crystal  symmetry  case  theory  result
Li2CrV(PO4)2(OH)2  P-1  -  HSE06  calculated energy band gap 3.34 eV
cubic trimagnesium dinitride  -  point defect P_N, site 8a at 0 0 0, in the growth that favours it most  r2SCAN with HSE06 band edges  formation energy in the +2 charge state with the Fermi level at the valence band maximum 0.77 eV; formation energy in the +1 charge state with the Fermi level at the valence band maximum 1.06 eV; formation energy in the 0 charge state with the Fermi level at the valence band maximum 1.77 eV
La2NiSnO6  R-3  -  r2SCAN+U  density 7.12 g cm⁻³
Gd3Ni6Ga2  Im-3m  double counting: fixed, bands: pbesol, kelvin: 600  PBEsol+DMFT at 600 K with a fixed double counting, paramagnetic  calculated paramagnetic-phase band gap from dynamical mean-field theory 0.0 eV; effective mass enhancement from dynamical mean-field theory 1.15; Sommerfeld coefficient γ per formula unit from DMFT 25.7 mJ/(mol K²); largest screened local moment along one axis from paramagnetic DMFT 0.05 Bohr magnetons; largest instantaneous local magnetic moment along one axis from DMFT 1.01 Bohr magnetons
Sr5Ir3O12  P-62m  -  HSE06  magnitude of the largest Ir magnetic moment within atomic spheres 0.78 Bohr magnetons; magnitude of the largest O magnetic moment within atomic spheres 0.18 Bohr magnetons
CaInSn  P63/mmc  -  r2SCAN  resistivity × MFP, worst axis 105 ×10⁻¹⁶ Ω m²
C12H20Ge2O2  P21/c  -  r2SCAN+rVV10  occupation n_2p per C atom 3.1; carbon 2p band centre (filled states only, valence band top at zero) -3.97 eV; occupation n_2p per O atom 4.5; oxygen 2p band centre (filled states only, valence band top at zero) -3.55 eV
RhSiSe3Cl  P21/m  -  r2SCAN+rVV10  ΔH_f -0.68 eV/atom